Calculated properties

NiSc2O4 (P-1, no. 2) | r²SCAN+U | computed least direct gap: 3.50 eV